First-principles data

With PBE, we obtain for monoclinic YNbPdZn in Pm, #6 a unit cell volume of 76.46 Å³ and a number of formula units Z of 1. With rVV10, we obtain for monoclinic In2Po5 in C2/m, #12 a unit cell volume (Z = 2) of 535.5 Å³ and a volume per atom of 38.25 Å³. With PBEsol, we obtain for orthorhombic HfZr2TiN2 in Amm2, #38 a unit cell volume of 175.7 Å³ and a number of formula units Z of 2. Calculations on NiPd2Pt2 in I4/mmm with r²SCAN yield a cell volume V (Z = 2) of 142.9 Å³. With PBEsol, we obtain for Cu2Sb-type manganese aluminum germanide a cell volume V of 86.28 Å³, a number of atoms in the cell of 6 and a volume per atom of 14.38 Å³. Calculations on monoclinic K2NaAgAl4S8 in P21/c, #14 with r2SCAN+rVV10 yield a unit cell volume (Z = 4) of 1442 Å³. With PET-MAD-S 1.6 (machine-learned potential), we obtain for monoclinic Fr4HgP2 in C2/m, #12 a unit cell volume of 631.7 Å³, a number of formula units Z of 2 and a volume per atom of 45.12 Å³. With PBE, we obtain for monoclinic LuZnF5 in P2/c, #13 a volume of the conventional unit cell of 186.1 Å³ and a number of formula units Z of 2. With r2SCAN0, we obtain for monoclinic Sr15Cu(O2)16 in C2/m, #12 a unit-cell volume of 1308 Å³ and a number of formula units Z of 2. Calculations on tetragonal Zn5Se2Te3 in I-4m2, #119 with TM yield a volume of the unit cell of 511.6 Å³, a number of formula units Z of 2 and a volume per atom of 25.58 Å³. Calculations on trigonal NbMoS3Se in P3m1, #156 with GFN1-xTB (tight binding) yield a volume of the conventional unit cell (Z = 1) of 103.8 Å³. Calculations on GeO2 in P-3m1 with r2SCAN+rVV10 yield a cell volume V of 32.31 Å³ and a number of atoms in the cell of 3. With PET-OMAD-S+D3(BJ) (machine-learned potential), we obtain for tetragonal MgS (magnesium sulfide) in P42/mnm, #136 a unit-cell volume (8 atoms) of 181.5 Å³. Calculations on tetragonal RhCuH2 in P-4m2, #115 with r²SCAN yield a conventional cell volume (4 atoms) of 32.88 Å³. Calculations on hexagonal SnSTe in P63mc, #186 with r2SCAN+rVV10 yield a unit cell volume of 163.1 Å³ and a number of formula units Z of 2. With r²SCAN, we obtain for hexagonal CoPt3 in P63/mmc, #194 a unit-cell volume (Z = 2) of 116.2 Å³. Calculations on monoclinic Cd2Si2Bi3Sb in C2, #5 with SevenNet-l3i5 (machine-learned potential) yield a unit cell volume of 551.5 Å³ and a number of atoms in the cell of 16. With r²SCAN, we obtain for Na7SbS6 in R3 a unit cell volume (hexagonal axes) of 1044 Å³ and a number of atoms in the cell of 42. Calculations on Y3Sc3Al2N8 in R3m with r2SCAN+D3(BJ)-ATM yield a volume of the unit cell (hexagonal axes) of 562.4 Å³ and a number of formula units Z of 3. With SevenNet-0 (machine-learned potential), we obtain for cubic CoTa2 in Fm-3m, #225 a cell volume V of 205.9 Å³ and a number of formula units Z of 4. Calculations on tetragonal TaFeGa5 in P4/mmm, #123 with r²SCAN yield a unit cell volume (7 atoms) of 106.0 Å³ and a volume per atom of 15.15 Å³. With r²SCAN, we obtain for cubic TaNb6Ga in Pm-3, #200 a unit cell volume of 142.4 Å³, a number of atoms in the cell of 8 and a volume per atom of 17.80 Å³. Calculations on orthorhombic Ba2Sc2O5 in Ima2, #46 with r²SCAN yield a cell volume V (36 atoms) of 587.2 Å³. Calculations on trigonal SrBPO5 (strontium borophosphate) in P3121, #152 with r²SCAN yield a conventional cell volume of 278.4 Å³ and a number of atoms in the cell of 24. Calculations on Sr24Nb15O60(PO4) in R3m with r²SCAN yield a unit-cell volume (hexagonal axes) of 4827 Å³, a number of atoms in the cell of 312 and a volume per atom of 15.47 Å³. Calculations on orthorhombic La2Zn6SiGe in Amm2, #38 with r²SCAN yield a unit-cell volume of 380.2 Å³, a number of formula units Z of 2 and a volume per atom of 19.01 Å³. With vdW-DF-C09, we obtain for trigonal SnPb2Se3 in P-3m1, #164 a cell volume (Z = 1) of 171.3 Å³ and a volume per atom of 28.56 Å³. Calculations on tetragonal SrMnGa2Ge in P4/nmm, #129 with r²SCAN yield a unit-cell volume of 206.6 Å³ and a number of formula units Z of 2. Calculations on monoclinic Ca2Mg2SiGe in Cm, #8 with HSE06 yield a cell volume of 1106 Å³ and a number of atoms in the cell of 48. Calculations on monoclinic CoPt2RuSi4 in Pm, #6 with r²SCAN yield a unit cell volume (8 atoms) of 110.4 Å³ and a volume per atom of 13.80 Å³. With PBEsol, we obtain for Sr4Bi2O in I4/mmm a unit cell volume (Z = 2) of 430.8 Å³ and a volume per atom of 30.77 Å³. Calculations on NH4GeBr3 in R3 with r2SCAN+rVV10 yield a conventional cell volume (hexagonal axes, 27 atoms) of 526.8 Å³.